Simulation summary

Crystal; Symmetry; Method; Result
CuGa2O4; P4122; r2SCAN+U; unit cell volume (28 atoms) 286.2 Å³
GeZrO3; R3m; DFT (LDA); unit cell volume (hexagonal axes, 15 atoms) 204.4 Å³